At the r²SCAN level, CuPtW (P4/nmm, #129) shows an intraband plasma frequency of 5.25 eV, a √⟨v_F²⟩ of 6.05 ×10⁵ m/s, a ρ·λ of 12.3 ×10⁻¹⁶ Ω m², a min. plasma freq. of 3.64 eV, a plasma frequency along the direction where it is highest of 5.89 eV and a resistivity × MFP along the best axis of 9.71 ×10⁻¹⁶ Ω m².
At the r²SCAN+rVV10 level, SSbTe2Y4 (P2/m, #10) shows an intraband plasma frequency of 3.22 eV, a √⟨v_F²⟩ of 5.05 ×10⁵ m/s, a ρ·λ of 25.6 ×10⁻¹⁶ Ω m², a min. plasma freq. of 2.64 eV, a plasma frequency along the direction where it is highest of 3.65 eV and a resistivity × MFP along the best axis of 20.1 ×10⁻¹⁶ Ω m².
According to r²SCAN, AlAu5Mg4 (P4/mmm, #123) has an intraband plasma frequency of 7.86 eV, a √⟨v_F²⟩ of 12.4 ×10⁵ m/s, a ρ·λ of 10.2 ×10⁻¹⁶ Ω m², a min. plasma freq. of 7.05 eV, a plasma frequency along the direction where it is highest of 8.23 eV and a resistivity × MFP along the best axis of 9.38 ×10⁻¹⁶ Ω m².
According to r²SCAN, Cu2MnS4Tl (I-42m, #121) has an intraband plasma frequency of 2.35 eV, a √⟨v_F²⟩ of 3.36 ×10⁵ m/s, a ρ·λ of 33.0 ×10⁻¹⁶ Ω m², a min. plasma freq. of 2.23 eV, a plasma frequency along the direction where it is highest of 2.58 eV and a resistivity × MFP along the best axis of 28.0 ×10⁻¹⁶ Ω m².
At the r²SCAN level, BaMg2Rh (Cmcm, #63) shows an intraband plasma frequency of 3.55 eV, a √⟨v_F²⟩ of 4.64 ×10⁵ m/s, a ρ·λ of 19.6 ×10⁻¹⁶ Ω m², a min. plasma freq. of 2.97 eV, a plasma frequency along the direction where it is highest of 3.95 eV and a resistivity × MFP along the best axis of 17.2 ×10⁻¹⁶ Ω m².
According to r²SCAN, Ag2Ba3In9 (Immm, #71) has an intraband plasma frequency of 2.93 eV, a √⟨v_F²⟩ of 5.84 ×10⁵ m/s, a ρ·λ of 35.2 ×10⁻¹⁶ Ω m², a min. plasma freq. of 2.43 eV, a plasma frequency along the direction where it is highest of 3.24 eV and a resistivity × MFP along the best axis of 29.4 ×10⁻¹⁶ Ω m².
According to r²SCAN, Al8Sc3Zr (R3m, #160) has an intraband plasma frequency of 2.98 eV, a √⟨v_F²⟩ of 4.00 ×10⁵ m/s, a ρ·λ of 23.2 ×10⁻¹⁶ Ω m², a min. plasma freq. of 2.43 eV, a plasma frequency along the direction where it is highest of 3.23 eV and a resistivity × MFP along the best axis of 20.1 ×10⁻¹⁶ Ω m².
According to r²SCAN, MnRuSi (Pnma, #62) has an intraband plasma frequency of 2.50 eV, a √⟨v_F²⟩ of 2.77 ×10⁵ m/s, a ρ·λ of 23.8 ×10⁻¹⁶ Ω m², a min. plasma freq. of 1.67 eV, a plasma frequency along the direction where it is highest of 2.93 eV and a resistivity × MFP along the best axis of 18.5 ×10⁻¹⁶ Ω m².
According to r²SCAN, TaCuGa (I4/mmm) has an intraband plasma frequency of 4.14 eV, a √⟨v_F²⟩ of 5.11 ×10⁵ m/s, a ρ·λ of 15.3 ×10⁻¹⁶ Ω m², a min. plasma freq. of 4.10 eV, a plasma frequency along the direction where it is highest of 4.16 eV and a resistivity × MFP along the best axis of 14.8 ×10⁻¹⁶ Ω m².
According to r²SCAN, Al3CoCu2 (P4/mmm, #123) has an intraband plasma frequency of 5.99 eV, a √⟨v_F²⟩ of 10.2 ×10⁵ m/s, a ρ·λ of 14.5 ×10⁻¹⁶ Ω m², a min. plasma freq. of 5.11 eV, a plasma frequency along the direction where it is highest of 6.38 eV and a resistivity × MFP along the best axis of 12.9 ×10⁻¹⁶ Ω m².
At the r²SCAN level, As2HfNbSi2 (P4mm, #99) shows an intraband plasma frequency of 3.66 eV, a √⟨v_F²⟩ of 5.81 ×10⁵ m/s, a ρ·λ of 22.8 ×10⁻¹⁶ Ω m², a min. plasma freq. of 2.07 eV, a plasma frequency along the direction where it is highest of 4.24 eV and a resistivity × MFP along the best axis of 17.2 ×10⁻¹⁶ Ω m².
At the r²SCAN+rVV10 level, Ra4RhI4 (C2/m) shows an intraband plasma frequency of 1.51 eV, a √⟨v_F²⟩ of 3.92 ×10⁵ m/s, a ρ·λ of 84.8 ×10⁻¹⁶ Ω m², a min. plasma freq. of 0.19 eV, a plasma frequency along the direction where it is highest of 2.59 eV and a resistivity × MFP along the best axis of 28.9 ×10⁻¹⁶ Ω m².
At the r²SCAN level, Al9Co4Y11 (Cmmm, #65) shows an intraband plasma frequency of 2.33 eV, a √⟨v_F²⟩ of 3.07 ×10⁵ m/s, a ρ·λ of 31.1 ×10⁻¹⁶ Ω m², a min. plasma freq. of 1.09 eV, a plasma frequency along the direction where it is highest of 3.50 eV and a resistivity × MFP along the best axis of 14.9 ×10⁻¹⁶ Ω m².
At the r²SCAN level, FeHfIrSc (F-43m, #216) shows an intraband plasma frequency of 3.74 eV, a √⟨v_F²⟩ of 5.32 ×10⁵ m/s and a ρ·λ of 19.8 ×10⁻¹⁶ Ω m².
According to r²SCAN, CoLa2Ni3Sb4 (P-4m2, #115) has an intraband plasma frequency of 2.93 eV, a √⟨v_F²⟩ of 4.81 ×10⁵ m/s, a ρ·λ of 29.9 ×10⁻¹⁶ Ω m², a min. plasma freq. of 2.05 eV, a plasma frequency along the direction where it is highest of 3.29 eV and a resistivity × MFP along the best axis of 23.9 ×10⁻¹⁶ Ω m².
According to r²SCAN, As3Ge11Si18 (P1, #1) has an intraband plasma frequency of 1.59 eV, a √⟨v_F²⟩ of 3.02 ×10⁵ m/s, a ρ·λ of 65.5 ×10⁻¹⁶ Ω m², a min. plasma freq. of 1.30 eV, a plasma frequency along the direction where it is highest of 1.91 eV and a resistivity × MFP along the best axis of 51.7 ×10⁻¹⁶ Ω m².